First-principles data

crystal  symmetry  method  result  experiment
half-Heusler BiPtMn  -  DFT-r2SCAN  density ρ 11.71 g/cm3; energy relative to competing phases 114 meV atom⁻¹; cohesive energy 4.12 eV atom⁻¹; density of states at the Fermi level 0.30 per eV per atom  -
MoO<sub>2</sub> (molybdenum dioxide)  Pnma  r2SCAN+U  density ρ 5.45 g/cm3; energy relative to competing phases 108 meV atom⁻¹  MoO2 (P21/c): density = 6.47 g/cm³ (given as specific gravity)
Co<sub>3</sub>LuB<sub>2</sub>  P6/mmm  r2SCAN+rVV10  density ρ 9.98 g/cm3; energy relative to competing phases 3 meV atom⁻¹; cohesive energy 5.82 eV atom⁻¹; density of states at the Fermi level 0.34 per eV per atom  -
CsLiBe2Cl6  P1  r2SCAN+rVV10  density ρ 2.64 g/cm3; energy relative to competing phases 2 meV atom⁻¹; cohesive energy 3.77 eV atom⁻¹  -
LiV3(BO3)2(CO3)2  P-1  DFT-r2SCAN  density ρ 3.65 g/cm3; energy relative to competing phases 26 meV atom⁻¹; cohesive energy 6.12 eV atom⁻¹  -
TlRbSe  F-43m  r2SCAN+rVV10  density ρ 5.32 g/cm3; cohesive energy 2.73 eV atom⁻¹  -
Cr<sub>3</sub>F<sub>7</sub>  P-1  r2SCAN+U  density ρ 3.72 g/cm3  -
Ta<sub>2</sub>Zr<sub>3</sub>Si<sub>3</sub>C  P6<sub>3</sub>/mcm  DFT-r2SCAN  density ρ 8.47 g/cm3; energy relative to competing phases -3 meV atom⁻¹; cohesive energy 6.97 eV atom⁻¹; density of states at the Fermi level 0.18 per eV per atom  -